Formula	Symmetry	Method	Result
K2TiO2(O2)	#15	r²SCAN	volume of the unit cell (28 atoms) 413.6 Å³; volume per atom 14.77 Å³
Al4NPAs2	R3m	GGA-PBEsol	volume of the unit cell (hexagonal axes, 24 atoms) 454.1 Å³
hexagonal GeSb2Te4	R-3m	rev-vdW-DF2	volume of the unit cell (hexagonal axes) 652.9 Å³; number of formula units Z 3; volume per atom 31.09 Å³
UNF	#129	r²SCAN	volume of the unit cell 88.26 Å³; number of atoms in the cell 6
Sr2Sc2O5	#123	r²SCAN	volume of the unit cell 129.8 Å³; number of atoms in the cell 9
SnGeSi8	I-4	r2SCAN+rVV10	volume of the unit cell 429.2 Å³; number of formula units Z 2
Sr2CaAg3	#164	r²SCAN	volume of the unit cell (12 atoms) 337.5 Å³
Ga4N3Sb	#6	GAM	volume of the unit cell 140.0 Å³; number of atoms in the cell 8
Ca3PSb	#25	PET-OMAD-S (machine-learned potential)	volume of the unit cell (Z = 1) 167.8 Å³; volume per atom 33.57 Å³
ZnNbF6	#149	SevenNet-l3i5 (machine-learned potential)	volume of the unit cell 112.6 Å³; number of formula units Z 1
Cd4Se3Te	#25	PET-OMat-S (machine-learned potential)	volume of the unit cell 251.4 Å³; number of formula units Z 1
Hf2Ti3Ir	#166	SevenNet-0 (machine-learned potential)	volume of the unit cell (hexagonal axes, 18 atoms) 328.1 Å³
Ca2AuZn3	#8	GGA-PBEsol	volume of the unit cell 243.1 Å³; number of atoms in the cell 12
LuNbC2	R-3m	r²SCAN	volume of the unit cell (hexagonal axes, Z = 3) 150.2 Å³
In2Ga3Al2P7	#160	r²SCAN	volume of the unit cell (hexagonal axes, 42 atoms) 916.4 Å³; volume per atom 21.82 Å³
CrB-type niobium monoboride	#63	PET-OMAD-S (machine-learned potential)	volume of the unit cell 89.88 Å³; number of formula units Z 4; volume per atom 11.23 Å³